compound	symmetry	theory	result
SnAl₃Ni₄	Im3̄m	PET-OMat-S (machine-learned potential)	unit-cell volume (Z = 2) 207.8 Å³; volume per atom 12.99 Å³
HgTlCl₃	Pnma	r²SCAN-L	unit cell volume 570.8 Å³; number of formula units Z 4; volume per atom 28.54 Å³
Zn4SSe3	R3m	PET-OMat-S (machine-learned potential)	conventional cell volume (hexagonal axes) 545.9 Å³; number of atoms in the cell 24
B₂CS	I4̄2d	mBEEF	volume of the unit cell (Z = 4) 139.4 Å³
HfGe₃Si₂N₈	Pm	MACE-MPA-0 (machine-learned potential)	cell volume V 176.6 Å³; number of atoms in the cell 14; volume per atom 12.62 Å³
Ga₄In₂Te₃SSe₂	Cm	rVV10	unit cell volume 719.2 Å³; number of formula units Z 2
S2MoO9	P-3m1	PBEsol	unit cell volume 124.0 Å³; number of formula units Z 1
Ta6W5Al	Immm	PET-OMat-S (machine-learned potential)	cell volume 409.5 Å³; number of formula units Z 2
CuAl	R3̄m	SevenNet-0 (machine-learned potential)	unit cell volume (hexagonal axes) 82.32 Å³; number of formula units Z 3
AlIn₂Sb₃	P3m1	r2SCAN	volume of the conventional unit cell (Z = 2) 398.5 Å³
NiCo₃Si₄	R3	SevenNet-l3i5 (machine-learned potential)	cell volume V (hexagonal axes) 263.5 Å³; number of atoms in the cell 24
Rh₆NbSc	P6̄m2	r2SCAN	cell volume V (Z = 1) 117.2 Å³
Sc2O3	R-3c	MACE-MPA-0+D3(BJ) (machine-learned potential)	unit cell volume (hexagonal axes) 351.2 Å³; number of atoms in the cell 30; volume per atom 11.71 Å³
Al₂CrHf₃C₂	P3m1	SevenNet-0 (machine-learned potential)	unit cell volume 121.7 Å³; number of atoms in the cell 8
ZnRh₂Nb	I4/mmm	rSCAN	unit cell volume 116.9 Å³; number of formula units Z 2
Na₂Ba₂SeSF₂	Imma	PET-MAD-S 1.6 (machine-learned potential)	unit-cell volume 751.8 Å³; number of atoms in the cell 32; volume per atom 23.49 Å³